{"compound": "In2Se3-tet on GeSe", "method": "HSE06 with r2SCAN's spin-orbit shift", "calculated energy gap of GeSe [eV]": 1.819, "calculated energy gap of In2Se3-tet [eV]": 1.504}
{"compound": "NiRbAs", "space_group": "C2/m", "method": "PBEsol+DMFT at 600 K with a fixed double counting", "smaller of the magnetic-ion shares of the valence and conduction band edge states in DMFT, taken as 0 when no gap exists or a wide band sets it [%]": 0.00}
{"compound": "chalcopyrite BeGeAs2", "system": "Sb_Ge center", "method": "r2SCAN with HSE06 band edges", "trap level E_t − E_v (+/0) [eV]": 1.08, "trap depth E_c − E_t (+/0) [eV]": 0.21}
{"compound": "NiPaSn2S5", "space_group": "Cmc21", "method": "r2SCAN+rVV10", "E_form [eV atom⁻¹]": -0.92}
{"compound": "interface of CaHf0.5Zr0.5O3 with BaGe0.75Ti0.25O3 on a (001) CaHf0.5Zr0.5O3 substrate", "method": "a dielectric-dependent hybrid + spin-orbit coupling", "E_v(CaHf0.5Zr0.5O3) - E_v(BaGe0.75Ti0.25O3) [eV]": -0.577, "calculated energy gap of CaHf0.5Zr0.5O3 [eV]": 6.391, "calculated energy gap of BaGe0.75Ti0.25O3 [eV]": 3.020}
{"compound": "La4SeS3", "space_group": "Cmmm", "method": "r2SCAN+rVV10", "imaginary part of the dielectric constant due to interband transitions at 0.5 eV": 61, "imaginary part of the dielectric constant due to interband transitions at 0.75 eV": 18, "imaginary part of the dielectric constant due to interband transitions at 1 eV": 7.6, "imaginary part of the dielectric constant due to interband transitions at 1.25 eV": 3.7, "imaginary part of the dielectric constant due to interband transitions at 1.5 eV": 2.5, "imaginary part of the dielectric constant due to interband transitions at 2 eV": 1.8}
{"compound": "LaSe2", "space_group": "C2/m", "method": "DFT (PBEsol)", "E_form [eV atom⁻¹]": -1.69}
{"compound": "HfSi3C4", "space_group": "P-4m2", "method": "DFT-LDA", "remark": "doubtful: it includes the strain energy of another functional's geometry", "E_form [eV atom⁻¹]": -0.07}
{"compound": "V3CrNa4O8", "space_group": "C2/m", "method": "r2SCAN+U shifted to the HSE06 gap", "calculated energy difference ΔE (absorption onset minus band gap) [eV]": 0.45, "threshold energy for direct absorption of 10 per micrometer [eV]": 3.00, "direct contribution to the absorption coefficient at 589 nm [per μm]": 0.00, "ideal solar cell efficiency for a 0.5 μm thick absorber with direct absorption only [%]": 4.2}
{"compound": "Sc3IrIn3Ge2", "space_group": "P-62m", "method": "r2SCAN meta-GGA", "reflectance dip wavelength [nm]": 540, "dip reflectivity R_dip [%]": 46}
{"compound": "MoSi2-type Au2Al", "space_group": "I4/mmm", "method": "r2SCAN meta-GGA", "electronic DOS at the Fermi energy [per eV per atom]": 0.22}
{"compound": "ZnGeTeO6", "space_group": "P312", "method": "SevenNet-l3i5+D3(BJ) (machine-learned potential)", "minimum optical phonon frequency ω_min at the Γ point (imaginary modes negative) [cm^-1]": 115.2}
{"compound": "a-IGTO (Ga:Sn:In = 40:33:27)", "method": "r2SCAN+rVV10", "remark": "a learned potential made the glass", "mean Born effective charge (BEC) on gallium atoms [e]": 3.06, "mean Born effective charge (BEC) on indium atoms [e]": 3.32, "mean Born effective charge (BEC) on oxygen atoms [e]": -2.07, "mean Born effective charge (BEC) on tin atoms [e]": 4.03}
{"compound": "YLaCs2Se4", "space_group": "P2/m", "method": "r2SCAN+rVV10", "n-type DOS effective mass [m₀]": 1.1, "CB effective density of states at room temperature [cm^-3]": 2.9e+19, "energy offset of the second conduction band from the first [eV]": 0.01, "hole effective mass [m₀]": 0.95, "hole DOS mass m_dh [m₀]": 1.4, "300 K effective density of valence-band states N_V [cm^-3]": 4.3e+19}
{"compound": "B2 ZrCo", "method": "WC", "remark": "not the ground state", "electronic density of states near the Fermi level (within about 0.2 eV) [states/eV per atom]": 1.022, "mean magnitude of the group velocity on the Fermi surface [10⁵ m/s]": 3.592, "spin polarization ratio near the Fermi energy [%]": 8.94, "maximum local spin moment [μ_B]": 0.968}
{"compound": "YSbO4", "space_group": "I41/amd", "method": "mBJ", "conduction-band effective mass [m₀]": 0.55}
{"compound": "HfZr2TiO8", "space_group": "P-42m", "system": "+1% biaxial strain in the (100) plane, other dimensions held", "method": "DFT (PBEsol)", "minimum optical phonon frequency ω_min at the Γ point (imaginary modes negative) [cm^-1]": 106.4, "ε_∞ (isotropic average)": 5.747, "static refractive index n(0) averaged over directions": 2.397}
{"compound": "ZnPd3Sr4", "space_group": "Pmm2", "method": "r2SCAN meta-GGA", "lightness (L*)": 76, "CIE 1976 a* coordinate": -1, "b*": 8, "metric chroma C*_ab": 8}
{"compound": "Sn3InNi12", "space_group": "P4/mmm", "method": "r2SCAN meta-GGA", "Fermi-level DOS projected onto Ni 3d orbitals (per eV per Ni atom)": 0.76, "Fermi-level DOS projected onto In 5s orbitals (per eV per In atom)": 0.098, "Fermi-level DOS projected onto In 5p orbitals (per eV per In atom)": 0.078, "Fermi-level DOS projected onto Sn 5s orbitals (per eV per Sn atom)": 0.041, "Fermi-level DOS projected onto Sn 5p orbitals (per eV per Sn atom)": 0.088}
{"compound": "NaNbTe2", "space_group": "P63/mmc", "system": "carriers: holes, per-atom: 0.1", "method": "DFT (PBEsol)", "superconducting critical temperature T_c at a hole concentration of 0.1 per atom [K]": 0.7, "superconducting critical temperature T_c at a hole doping of 0.1 per atom (anisotropic theory) [K]": 1.3, "electron-phonon coupling constant λ at a doping of 0.1 holes per atom": 0.42, "logarithmic average phonon frequency ω_log at 0.1 holes per atom [meV]": 11.6}
{"compound": "VOF", "space_group": "Pnma", "method": "DFT (PBEsol)", "maximum local spin moment [μ_B]": 1.658}
{"compound": "C8H12N2O5", "space_group": "P-1", "method": "HSE06 hybrid DFT", "calculated VBM–CBM gap [eV]": 5.97}
{"compound": "YPd2Au8", "system": "(100) film, about 7 Å thick (on the ordered crystal's own axes)", "method": "HSE06 hybrid DFT", "calculated VBM–CBM gap [eV]": 0.00}
{"compound": "Ba2CrTaO6", "space_group": "Fm-3m", "method": "HSE06 hybrid DFT", "calculated smallest direct band-gap energy E_g,dir [eV]": 4.19, "calculated band-gap energy (incl. SOC) [eV]": 3.99}